DFT results

Crystal; Symmetry; Theory; Remark; Result
GdCuSi; P6_3/mmc, hexagonal; r2SCAN; -; volume of the conventional unit cell (6 atoms) 114.7 Å³
TaSi2; Pnma; PET-OMat-S (machine-learned potential); -; "unit cell volume 186.0 Å³; number of formula units Z 4"
wurtzite magnesium selenide; -; PBEsol; -; "cell volume (4 atoms) 104.6 Å³; volume per atom 26.15 Å³"
La2YAg; I4/mmm, tetragonal; r2SCAN; -; "conventional cell volume (Z = 4) 493.0 Å³; volume per atom 30.81 Å³"
w-boron nitride; P6_3mc, hexagonal; MS2; -; "cell volume (4 atoms) 23.40 Å³; volume per atom 5.851 Å³"
84R-silicon carbide; R3m, rhombohedral; r2SCAN; -; "unit cell volume (hexagonal axes) 1735 Å³; number of formula units Z 84"
Pb2SnCdTe4; R-3m, rhombohedral; r2SCAN; -; conventional cell volume (hexagonal axes, 24 atoms) 778.4 Å³
Ba2BiV2O7(PO4); P2_1/c, monoclinic; r2SCAN; -; volume of the unit cell (Z = 4) 1009 Å³
δ-Al3Ni2; -; SevenNet-l3i5 (machine-learned potential); -; unit cell volume (5 atoms) 69.03 Å³
CrAl7; Cmmm, orthorhombic; r2SCAN; -; "unit-cell volume (16 atoms) 247.8 Å³; volume per atom 15.49 Å³"
ScW2Mn9; C2, monoclinic; r2SCAN; -; "unit cell volume 346.3 Å³; number of formula units Z 2"
W4Rh; I4/m; r2SCAN+SOC; -; "volume of the conventional unit cell (10 atoms) 156.1 Å³; volume per atom 15.61 Å³"
Hg2Sb2HBr; R3m, rhombohedral; r2SCAN+rVV10; -; "volume of the unit cell (hexagonal axes, 18 atoms) 578.9 Å³; volume per atom 32.16 Å³"
Rb2SeS; Cmcm; r2SCAN+rVV10; -; "volume of the unit cell 539.8 Å³; number of formula units Z 4"
Hg3Zn2STe4; Cm, monoclinic; optB88-vdW; -; "volume of the unit cell 642.8 Å³; number of formula units Z 2"
RbFeCl3; P6_3/mmc, hexagonal; MACE-MPA-0 (machine-learned potential); -; volume of the unit cell (Z = 2) 263.9 Å³
PbCl2-type barium iodide; -; PET-OMAD-S+D3(BJ) (machine-learned potential); -; "volume of the conventional unit cell 458.1 Å³; number of atoms in the cell 12"
LiNbIrAl; F-43m, cubic; PBEsol; -; "unit cell volume 228.3 Å³; number of formula units Z 4"
ZrNi4B; R3m, rhombohedral; r2SCAN; -; "volume of the conventional unit cell (hexagonal axes) 410.0 Å³; number of formula units Z 6"
RaBaSi; Pnma, orthorhombic; r2SCAN; -; "cell volume V 484.7 Å³; number of formula units Z 4; volume per atom 40.39 Å³"
anatase TiO2; I41/amd; vdW-DF-cx; -; "unit-cell volume 137.0 Å³; number of formula units Z 4; volume per atom 11.42 Å³"
ordered Ba1.5Sr0.5ZnAsSb; Pm, monoclinic; PET-OMat-S (machine-learned potential); -; unit cell volume (10 atoms) 350.8 Å³
ordered Hf0.75Zr0.25S2; C2/m, monoclinic; SevenNet-l3i5+D3(BJ) (machine-learned potential); -; "unit-cell volume 522.1 Å³; number of atoms in the cell 24"
TiS2 (titanium(IV) sulfide); P-3m1, trigonal; GFN1-xTB (tight binding); doubtful: it relaxed to a cell whose proportions differ from the given one's by over 8%; "cell volume V 51.96 Å³; number of atoms in the cell 3; volume per atom 17.32 Å³"
MoCoSi; F-43m, cubic; r2SCAN; -; "cell volume 167.9 Å³; number of atoms in the cell 12; volume per atom 13.99 Å³"
Ti4AlSi7; I-4m2, tetragonal; r2SCAN; -; "unit cell volume (Z = 2) 344.6 Å³; volume per atom 14.36 Å³"
CaPt3Ga2; P6/mmm, hexagonal; r2SCAN; -; cell volume (Z = 1) 106.8 Å³
MgZn3Se4; P3m1, trigonal; MS1; -; "cell volume 190.9 Å³; number of formula units Z 1"
RbLaO2; R-3m; LDA; -; "unit cell volume (hexagonal axes) 224.3 Å³; number of atoms in the cell 12; volume per atom 18.69 Å³"
moschelite (mercury(I) iodide); I4/mmm, tetragonal; LDA; -; conventional cell volume (8 atoms) 255.4 Å³
Se; C2/m; PBE+D3; -; "cell volume 135.8 Å³; number of atoms in the cell 6"
LaCo2Ni3; Pmma, orthorhombic; r2SCAN; -; conventional cell volume (Z = 2) 172.6 Å³